DFT results

| crystal | space group | theory | unscreened Drude ħω_p [eV] | minimum principal-axis bare plasma energy ħω_p,min [eV] | lowest-energy plasmon [eV] | plasmonic quality factor −ε1/ε2 at 633 nm | opaque-surface solar absorptance α_sol [%] | visible light transmittance of a 10 nm film [%] |
|---|---|---|---|---|---|---|---|---|
| Sc4Ir3Ag | P4/mmm | DFT (r2SCAN) | 3.83 | 3.70 | 11.87 | 0.61 | 40 | 41 |
| Nb₂VRu₉ | P4/mmm | DFT (r2SCAN) | 6.96 | 6.04 | 10.30 | 0.15 | 27 | 10 |